NpAm$_{6}$O$_{12}$ (R$\bar{3}$, rhombohedral) / r2SCAN / hole mass (in the ab plane): 8.4 m_e / hole mass (along c): 3.5 m_e
Cs$_{13}$Nb$_{2}$In$_{6}$As$_{10}$ (P$\bar{1}$, triclinic) / r²SCAN+rVV10 / hole mass (at 27° from the normal to the bc plane): 6.2 m_e / hole mass (at 11° from [1−11]): 7.1 m_e / hole mass (at 16° from b): 21 m_e
MnSb2N4H8S4 (C2/c) / r²SCAN+rVV10 / hole mass (along b): 4.6 m_e / hole mass (normal to the bc plane): 9.6 m_e
K$_{2}$GaTiCl$_{6}$ (P$\bar{1}$, triclinic) / r²SCAN+U+rVV10 / hole mass (along c): 4.8 m_e